First-principles data

Q: What does DFT (r2SCAN) give for EuNb8O14 (Pbam)?
A: The cell volume V is 564.4 Å³, the number of formula units Z is 2 and the volume per atom is 12.27 Å³.

Task: estimate the DFT-PBEsol result for HfMnPdRh (F-43m).
Answer: unit cell volume (Z = 4) 249.6 Å³

Task: estimate the PET-OMat-S+D3(BJ) (machine-learned potential) result for cubic indium mononitride.
Answer: unit cell volume 126.1 Å³, number of atoms in the cell 8 and volume per atom 15.77 Å³

Q: What does OFR2 give for MgCuSb2 (P4/nmm)?
A: The unit cell volume (Z = 2) is 169.8 Å³ and the volume per atom is 21.23 Å³.

Q: What does rVV10 give for InAl2P3 (P3m1)?
A: The volume of the unit cell (Z = 1) is 120.8 Å³.

Task: estimate the DFT (r2SCAN) result for ZnBeCr4S8 (F-43m).
Answer: cell volume V 952.6 Å³ and number of formula units Z 4

Q: What does vdW-DF-C09 give for NbVC (P3m1)?
A: The unit cell volume is 36.99 Å³ and the number of atoms in the cell is 3.

Q: What does PET-OMat-S (machine-learned potential) give for C15 LaPt2 (Fd-3m)?
A: The unit cell volume (Z = 8) is 485.7 Å³.